{"formula": "RbFeF3", "sg": "Cmmm", "xc": "r2SCAN+U", "Néel temperature T_N [K]": 100, "magnetic ordering temperature in the mean-field approximation [K]": 141, "Curie–Weiss temperature [K]": -151, "magnon band width [meV]": 18, "maximum magnon velocity v_max [km/s]": 6.8, "expt.": "RbFeF3 (Pm-3m): Néel temperature 102 K (Mossbauer spectroscopy), Curie-Weiss temperature -88 K"}
{"formula": "Zr2Co2Al", "sg": "Cmmm", "xc": "r²SCAN", "Néel temperature T_N [K]": 396, "magnetic ordering temperature in the mean-field approximation [K]": 502, "magnon band width [meV]": 659, "maximum magnon velocity v_max [km/s]": 190}
{"formula": "triclinic CoAgF6", "sg": "P-1, #2", "xc": "r2SCAN+U+rVV10", "Néel temperature T_N [K]": 18, "magnetic ordering temperature in the mean-field approximation [K]": 25, "Curie–Weiss temperature [K]": 0.51, "magnon band width [meV]": 5.5, "maximum magnon velocity v_max [km/s]": 1.9}
{"formula": "triclinic FeAgLaCaO6", "sg": "P1, #1", "xc": "r2SCAN+U", "Néel temperature T_N [K]": 41, "magnetic ordering temperature in the mean-field approximation [K]": 80, "Curie–Weiss temperature [K]": -111}
{"formula": "tetragonal CrCuSr2O3S", "sg": "P4/nmm, #129", "xc": "r²SCAN", "Néel temperature T_N [K]": 24, "magnetic ordering temperature in the mean-field approximation [K]": 62, "Curie–Weiss temperature [K]": -85, "magnon band width [meV]": 11, "maximum magnon velocity v_max [km/s]": 4.4}
{"formula": "orthorhombic CrGaMgS4", "sg": "Imma, #74", "xc": "r²SCAN", "Néel temperature T_N [K]": 76, "magnetic ordering temperature in the mean-field approximation [K]": 130, "Curie–Weiss temperature [K]": 38, "magnon band width [meV]": 41, "maximum magnon velocity v_max [km/s]": 6.1, "smallest spin wave velocity [km/s]": 3.7}
{"formula": "CsNiAsO4", "sg": "R-3", "xc": "r2SCAN+U", "Néel temperature T_N [K]": 13, "magnetic ordering temperature in the mean-field approximation [K]": 29, "Curie–Weiss temperature [K]": -8.0, "magnon band width [meV]": 9.7, "maximum magnon velocity v_max [km/s]": 3.9}
{"formula": "Fr2AgCoF6", "sg": "Immm", "xc": "r2SCAN+U", "Néel temperature T_N [K]": 21, "magnetic ordering temperature in the mean-field approximation [K]": 29, "Curie–Weiss temperature [K]": -46, "magnon band width [meV]": 4.8, "maximum magnon velocity v_max [km/s]": 3.2, "smallest spin wave velocity [km/s]": 1.7}
{"formula": "tetragonal Co2Sr5N4", "sg": "P4/ncc, #130", "xc": "r²SCAN", "Néel temperature T_N [K]": 14, "magnetic ordering temperature in the mean-field approximation [K]": 38, "Curie–Weiss temperature [K]": -24, "magnon band width [meV]": 14, "maximum magnon velocity v_max [km/s]": 3.8}
{"formula": "GdCuO3", "sg": "Pnma", "xc": "r²SCAN", "Néel temperature T_N [K]": 1.6, "magnetic ordering temperature in the mean-field approximation [K]": 4.4, "Curie–Weiss temperature [K]": -5.0, "magnon band width [meV]": 0.34, "maximum magnon velocity v_max [km/s]": 0.16}
{"formula": "orthorhombic MnVNb", "sg": "Imma, #74", "xc": "r²SCAN", "Néel temperature T_N [K]": 792, "magnetic ordering temperature in the mean-field approximation [K]": 1140}
{"formula": "monoclinic OsAg3I2F6", "sg": "C2/m, #12", "xc": "r²SCAN", "Néel temperature T_N [K]": 3.4, "magnetic ordering temperature in the mean-field approximation [K]": 5.2, "Curie–Weiss temperature [K]": -6.2, "magnon band width [meV]": 0.98, "maximum magnon velocity v_max [km/s]": 0.66, "smallest spin wave velocity [km/s]": 0.33}